compound	symmetry	functional	ρ_calc [g/cc]	crystal binding energy relative to isolated atoms [eV per atom]	experiment
KAgO	Cmcm	r²SCAN	3.67	3.01	KAgO (tetragonal, I-4): density = 4.01 g/cm³ (directly measured density)